r2SCAN meta-GGA gives Ti2CoSe4 (space group C2/m) (remark: metallic, and in good metals electrons carry most of the heat) a bulk-to-shear modulus ratio of 1.49, a longitudinal elastic wave velocity (vl) of 4.78 km s⁻¹, a transverse acoustic velocity of 2.84 km s⁻¹, a Debye velocity of 3.15 km s⁻¹, a Debye temperature (ΘD) of 351 K and a κ_min of 0.82 W/(m·K). r²SCAN+U+rVV10 shifted to the HSE06 gap gives NiOF3 (space group P-1) a long-wavelength refractive index of 1.89, a high-frequency relative permittivity of 3.58, a RI at 589 nm of 2.24, a double refraction at long wavelengths of 0.554, an optical birefringence at 589 nm of 1.134 and a direct-transition absorption onset at α = 1 × 10⁴ cm⁻¹ of 2.33 eV. HSE06 hybrid DFT predicts that La2HCl3 (space group C2/m) has a computed direct band gap of 0.59 eV. r²SCAN+U gives CrGaF5 (space group Immm) a formation energy from the elements of -2.8 eV/atom. r2SCAN meta-GGA gives Pt2Ca3Si4 (space group C2/m) a CIE L* of 74, an a* value of -6, a colour coordinate b* of 8 and a colour coordinate C* (CIELAB) of 10. r2SCAN meta-GGA predicts that Zr2CuN (space group R3m) has an in-plane ρλ product of 22.74 10⁻¹⁶ Ω m² and a ρ0 × λ (∥ c) of 33.81 10⁻¹⁶ Ω m². r²SCAN+U gives Sr3Fe2Se6O18 (space group R-3c) (T/K = 300) a median mean free path of heat-carrying phonons of 42 nm, a v_median of heat-carrying phonons of 2.3 km s⁻¹ and a median τph (heat carriers) of 15 ps. HSE06 hybrid DFT predicts that Hg3BeS2Se2 (space group Cmm2) has a computed band-gap energy of 1.0 eV.